At the r2SCAN+rVV10 level, C30H20Cd3N14S12 in P-1 shows a unit cell volume of 1067 Å³, a number of formula units Z of 1 and a volume per atom of 13.51 Å³.

At the r2SCAN+rVV10 level, Ru₂HfTe₆ in Pnnm, No. 58 shows a cell volume V of 461.3 Å³ and a number of formula units Z of 2.

According to PET-MAD-S 1.6 (machine-learned potential), Pd₃ZrSi₃Ge in Pm, No. 6 has a unit cell volume (Z = 1) of 126.5 Å³ and a volume per atom of 15.82 Å³.

According to DFT-r2SCAN, B2 PdZr in Pm3̄m, No. 221 has a cell volume V (2 atoms) of 37.20 Å³.

At the r2SCAN+D3(BJ)-ATM level, Ag₃Cu₅ in I4/mmm, No. 139 shows a unit-cell volume of 217.4 Å³ and a number of formula units Z of 2.

According to GFN1-xTB (tight binding), Pb3HgSeTe3 in Amm2 has a cell volume V of 455.3 Å³, a number of atoms in the cell of 16 and a volume per atom of 28.46 Å³.

According to DFT-r2SCAN, MoHfN₂ in P4/mmm, No. 123 has a unit cell volume (Z = 1) of 43.33 Å³.

At the MACE-MPA-0 (machine-learned potential) level, AlScY₂O₆ in I4/m, No. 87 shows a unit-cell volume of 230.1 Å³, a number of atoms in the cell of 20 and a volume per atom of 11.51 Å³.